Calculated properties

r²SCAN+rVV10 run on In₂Se₂S [I4₁md, #109] finished: E_f = -0.62 eV atom⁻¹
DFT-r2SCAN run on SrMg₂Al₂N₄ [Cm, #8] finished: average net Bader charge per Sr atom = 1.48 e, average net Bader charge per Mg atom = 1.68 e, average net Bader charge per Al atom = 2.46 e, average net Bader charge per N atom = -2.44 e
HSE06 + spin-orbit coupling run on BaAl₂Si₂ [Pnma, #62], p-type conduction finished: absolute Seebeck coefficient S(T = 300 K) at doping level N = 1e+18 cm⁻³ = 8 μV K⁻¹, absolute Seebeck coefficient S(T = 300 K) at doping level N = 1e+19 cm⁻³ = 11 μV K⁻¹, absolute Seebeck coefficient S(T = 300 K) at doping level N = 1e+20 cm⁻³ = 27 μV K⁻¹, absolute Seebeck coefficient S(T = 300 K) at doping level N = 1e+21 cm⁻³ = 24 μV K⁻¹
DD-r²SCANH run on ordered AlAs₀.₄P₀.₆ [R3m, #160], +1.5% biaxial strain parallel to (0001), zero out-of-plane strain finished: computed bandgap energy = 2.34 eV
DFT-r2SCAN run on Rh₃AuGa₂ [P4/mmm, #123] finished: ρλ along the worst axis = 20.8 ×10⁻¹⁶ Ω m²
DFT-r2SCAN run on La₂RhAu [Amm2, #38] finished: DOS at the Fermi level = 0.60 per eV per atom
HISS run on fergusonite lutetium niobate, phosphorus at the oxygen position (P_O) (3-fold site), 1 in every 16 substituted finished: computed largest gap near E_F = 1.959 eV, computed ε(lowest unoccupied) − ε(highest occupied) = 1.959 eV, total spin moment per cell = 1 Bohr magnetons, largest single-site spin moment (m_max) = 0.474 Bohr magnetons
DFT-r2SCAN run on NbSi [Pnma, #62] finished: DOS at the Fermi level = 0.54 per eV per atom